Computed values

crystal & symmetry & theory & result \\
\hline
LaPt4Ga2Al & R-3m & r²SCAN & cell volume (hexagonal axes) 426.7 Å³; number of formula units Z 3 \\
Ca2InO6Sb & #123 & r²SCAN & volume of the conventional unit cell 132.6 Å³; number of formula units Z 1 \\
ClCsF6 & #148 & r²SCAN & cell volume V (hexagonal axes, 24 atoms) 413.6 Å³; volume per atom 17.23 Å³ \\
Rh3Si2 & #164 & PET-OMat-S (machine-learned potential) & cell volume V (5 atoms) 70.54 Å³ \\
Co2Ga4Sc & #166 & MACE-MPA-0 (machine-learned potential) & unit cell volume (hexagonal axes) 313.1 Å³; number of atoms in the cell 21; volume per atom 14.91 Å³ \\
Co2Ni4Pd3 & #12 & SevenNet-0 (machine-learned potential) & cell volume V (Z = 2) 224.0 Å³ \\
RhRu7 & Fm-3m & r²SCAN & unit-cell volume 435.8 Å³; number of formula units Z 4 \\
Al3Na4O14Si3 & #5 & r²SCAN & volume of the unit cell (48 atoms) 683.0 Å³; volume per atom 14.23 Å³ \\
ClNTi2 & #187 & GGA-PBE & unit cell volume 50.13 Å³; number of atoms in the cell 4 \\
B2Mg5 & #47 & r²SCAN & volume of the conventional unit cell (14 atoms) 233.4 Å³ \\
Au5Rh3Ti4 & #12 & DFT-LDA & cell volume (24 atoms) 363.2 Å³ \\
AsCuNa2Se4 & #121 & GGA-PBEsol & unit cell volume 417.5 Å³; number of atoms in the cell 16; volume per atom 26.09 Å³ \\
GeIrLa & #187 & HSE & unit cell volume (Z = 1) 67.23 Å³ \\
CaO2Zn & #187 & r²SCAN & volume of the unit cell (4 atoms) 55.99 Å³ \\
Co2CrS4 & #111 & rVV10 & unit cell volume (Z = 1) 132.9 Å³; volume per atom 18.99 Å³ \\
Ir5Se8 & #12 & r2SCAN+rVV10 & conventional cell volume (Z = 2) 509.6 Å³ \\
Mo2Si8TiW & #123 & HSE & unit cell volume 161.1 Å³; number of atoms in the cell 12 \\
AlAuGaP3 & #156 & GGA-PBE & cell volume (6 atoms) 128.2 Å³ \\
NbS6Ta2 & #8 & rVV10 & volume of the unit cell 360.5 Å³; number of atoms in the cell 18 \\
ordered Fe5Ge1.5Si1.5 & #189 & r²SCAN & unit cell volume 192.5 Å³; number of atoms in the cell 16 \\
Al2Cd & #139 & PET-OMAD-S (machine-learned potential) & unit cell volume 108.8 Å³; number of formula units Z 2 \\
ordered Ba0.5Sr0.5MoO3 & #123 & r²SCAN & unit cell volume 130.0 Å³; number of atoms in the cell 10 \\
α-AsMn & - & r²SCAN & unit cell volume 69.60 Å³; number of formula units Z 2; volume per atom 17.40 Å³ \\
L10 AuCu & - & PET-MAD-S 1.6 (machine-learned potential) & cell volume V 29.23 Å³; number of atoms in the cell 2 \\